DFT results

Experiment gives NbN (phase not stated) a Sommerfeld coefficient of 2.6 mJ/(mol K²) (low-temperature specific heat). Calculations on WC-type NbN with PBEsol with the coupling to phonons yield a Sommerfeld coefficient γ of 0.60 mJ/(mol K²).
Calculations on trigonal ordered Sn0.125Si0.875 (P3m1, no. 156) with DFT-PBEsol yield a lowest optical phonon at the zone centre (negative if imaginary) of 56.80 cm⁻¹ and a heat capacity at constant pressure at 300 K of 20.79 J/(mol K).
With DFT-PBEsol, we obtain for B2 RhIn a mean linear thermal expansion coefficient at 300 K of 11.29 10⁻⁶/K, a mean Grüneisen parameter at 300 K of 2.383, a heat capacity at constant pressure at 300 K of 49.82 J/(mol K) and an entropy at 298.15 K of 74.46 J/(mol K).
With DFT-PBEsol, we obtain for BGaP2 (P-4m2) an entropy at 298.15 K of 73.64 J/(mol K).
Calculations on cubic Ca3PbTe4 (calcium lead telluride) (Pm-3m, no. 221) with PET-OMAD-S (machine-learned potential) yield a mean linear thermal expansion coefficient at 300 K of 18.46 10⁻⁶/K, a mean Grüneisen parameter at 300 K of 1.722, a heat capacity at constant pressure at 300 K of 200.00 J/(mol K) and an entropy at 298.15 K of 355.20 J/(mol K).
Calculations on Mo3Sb7 (Im-3m) with PBEsol, quasi-harmonic to first order, at constant pressure, with the electrons' part, if any yield a heat capacity at constant pressure at 300 K by PBEsol of 248 J/(mol K).
Measurements on Ta2C (P-3m1) find a linear thermal expansion coefficient of 7.8 10⁻⁶/K and a heat capacity of 60.95 J/(mol K) (298.15 K). Calculations on anti-CdI2-type Ta2C with PET-OMAD-S (machine-learned potential) yield a lowest optical phonon at the zone centre (negative if imaginary) of 117.7 cm⁻¹, a mean linear thermal expansion coefficient at 300 K of 5.275 10⁻⁶/K, a thermal expansion coefficient across the c axis at 300 K of 5.707 10⁻⁶/K, a thermal expansion coefficient along the c axis at 300 K of 4.411 10⁻⁶/K, a mean Grüneisen parameter at 300 K of 1.524 and a heat capacity at constant pressure at 300 K of 59.61 J/(mol K).
As measured, Cs2O (R-3m) at ambient pressure has a heat capacity of 76 J/(mol K) (298 K). With DFT-PBEsol, we obtain for anti-CdCl2-type Cs2O (R-3m, no. 166) (at a pressure of 4.5 GPa) a lowest optical phonon at the zone centre (negative if imaginary) of 66.82 cm⁻¹, a mean linear thermal expansion coefficient at 300 K of 16.50 10⁻⁶/K, a thermal expansion coefficient across the c axis at 300 K of 44.12 10⁻⁶/K, a thermal expansion coefficient along the c axis at 300 K of -38.72 10⁻⁶/K, a mean Grüneisen parameter at 300 K of 1.298 and a heat capacity at constant pressure at 300 K of 72.81 J/(mol K).
Calculations on tetragonal intermetallic MgPd2Ag (P4/mmm, no. 123) with r²SCAN, harmonic, at constant volume yield a harmonic heat capacity at 298 K by r2SCAN of 94.4 J/(mol K).
Calculations on Na2CdSiSe4 (I-42m) with r²SCAN+rVV10, quasi-harmonic to first order, at constant pressure yield a heat capacity at constant pressure at 300 K by r2SCAN of 194.4 J/(mol K).
With DFT-PBEsol, we obtain for trigonal ordered Mg0.5Hg0.5Se (P3m1, no. 156) an entropy at 298.15 K of 83.94 J/(mol K).
Calculations on orthorhombic Na4MnZr2Cl12 (sodium manganese zirconium chloride) (Cmmm, no. 65) with a learned potential, quasi-harmonic to first order, at constant pressure, on a structure that the potential relaxed and DFT didn't yield a heat capacity at constant pressure at 300 K by a learned potential of 456 J/(mol K).